We ran PBEsol+DMFT at 600 K on lithiated spinel TiLiO₂ (double counting: following, kelvin: 600) and found that its magnetic ions' share of the states at the poorer edge of the gap by DMFT, taken as 0 if there is no gap or a wide band sets it is 0.0 % and its electronic heat capacity coefficient by DMFT is 8.4 mJ/(mol K²).

We ran PBEsol+DMFT at 600 K with a fixed double counting on PbTi₃H₃ (space group Pm3̄n, #223) and found that its magnetic ions' share of the states at the poorer edge of the gap by DMFT, taken as 0 if there is no gap or a wide band sets it is 0.0 % and its electronic heat capacity coefficient by DMFT is 14.0 mJ/(mol K²).

When V₅Ni₂S₁₀ (space group C2/m, #12) (double counting: fixed, kelvin: 600) is calculated with PBEsol+DMFT at 600 K with a fixed double counting, the magnetic ions' share of the states at the poorer edge of the gap by DMFT, taken as 0 if there is no gap or a wide band sets it is 0.0 % and the electronic heat capacity coefficient by DMFT is 107 mJ/(mol K²).

When RbCo4O8 (space group I4/m) (double counting: following, kelvin: 600) is calculated with PBEsol+DMFT at 600 K, the magnetic ions' share of the states at the poorer edge of the gap by DMFT, taken as 0 if there is no gap or a wide band sets it is 0.0 % and the electronic heat capacity coefficient by DMFT is 98 mJ/(mol K²).

We ran PBEsol+DMFT at 600 K with a fixed double counting on VTi₅Sb₂ (space group P4̄m2, #115) (double counting: fixed, kelvin: 600) and found that its magnetic ions' share of the states at the poorer edge of the gap by DMFT, taken as 0 if there is no gap or a wide band sets it is 0.0 % and its electronic heat capacity coefficient by DMFT is 51.2 mJ/(mol K²).

We ran PBEsol+DMFT at 600 K on YMnBr (space group P-3m1) (double counting: following, kelvin: 600) and found that its magnetic ions' share of the states at the poorer edge of the gap by DMFT, taken as 0 if there is no gap or a wide band sets it is 0.0 % and its electronic heat capacity coefficient by DMFT is 4.8 mJ/(mol K²).

When FeCoSe₄ (space group P2₁/c, #14) (double counting: fixed, kelvin: 600) is calculated with PBEsol+DMFT at 600 K with a fixed double counting, the magnetic ions' share of the states at the poorer edge of the gap by DMFT, taken as 0 if there is no gap or a wide band sets it is 0.0 % and the electronic heat capacity coefficient by DMFT is 25.8 mJ/(mol K²).

When LaPd3O4 (space group Pm-3n) (double counting: following, kelvin: 600) is calculated with PBEsol+DMFT at 600 K, the magnetic ions' share of the states at the poorer edge of the gap by DMFT, taken as 0 if there is no gap or a wide band sets it is 0.0 % and the electronic heat capacity coefficient by DMFT is 16.0 mJ/(mol K²).